First-principles data

r2SCAN with independent particles and HSE06's gap, where absorption reaches 1 per μm predicts that rock salt lithium bromide [Fm-3m, no. 225] (on the r2SCAN structure) has a calculated E_g (optical) of 6.22 eV. Experiment gives LiBr (Fm-3m) a band gap of 7.6 eV (NaCl structure).
G0W0 and the Bethe-Salpeter equation, for the lowest exciton, which may be dark or indirect gives hexagonal Nd3Ga3Ge2O10S3 [P-62c, no. 190] (on the r2SCAN structure) (remark: 4f levels left out) a calculated E_g (optical) of 5.01 eV.